DFT results

According to DFT (r2SCAN), tetragonal TiIr$_{5}$Ga$_{2}$ [No. 139] has a unit cell volume (Z = 2) of 225.3 Å³.

At the MACE-MPA-0 (machine-learned potential) level, orthorhombic Al$_{2}$O$_{3}$ [No. 58] shows a unit cell volume (Z = 2) of 139.0 Å³.

According to DFT (PBEsol), cubic Rb$_{2}$PtI$_{6}$ has a conventional cell volume (Z = 4) of 1378 Å³.

According to DFT (r2SCAN), monoclinic Ta$_{3}$B$_{8}$ [No. 12] has a cell volume of 210.3 Å³ and a number of atoms in the cell of 22.